Q: What does r2SCAN+rVV10 give for the (011) facet of Ge6Ni4Sc5 [Immm, #71] (spin polarization neglected)?
A: The γ_surf is 1.56 J/m2.